Simulation summary

Crystal & Space group & Functional & Result \\
\hline
PbHg3TeSe3 & Cm & PBEsol & unit cell volume (16 atoms) 479.1 Å³ \\
PdRhLaSbAs & P4/nmm, No. 129 & PET-OMat-S (machine-learned potential) & unit cell volume 210.3 Å³; number of atoms in the cell 10 \\
VCuF$_6$ & R-3, No. 148 & WC & unit cell volume (hexagonal axes) 291.7 Å³; number of atoms in the cell 24; volume per atom 12.15 Å³ \\
Pt$_2$SrP$_2$ & I4/mmm, No. 139 & PET-OMat-S (machine-learned potential) & unit cell volume 185.8 Å³; number of formula units Z 2 \\
Si$_4$GeSn$_3$ & R3m, No. 160 & r²SCAN & unit cell volume (hexagonal axes) 613.6 Å³; number of formula units Z 3 \\
BaAuAg & C2/m & MACE-MPA-0 (machine-learned potential) & unit cell volume (12 atoms) 360.2 Å³; volume per atom 30.02 Å³ \\
PSF$_3$ (thiophosphoryl trifluoride) & Pnma, No. 62 & r²SCAN+D4 & unit cell volume 372.8 Å³; number of formula units Z 4 \\
LiPF$_6$ (lithium hexafluorophosphate) & R-3, No. 148 & PBE & unit cell volume (hexagonal axes, 24 atoms) 292.2 Å³ \\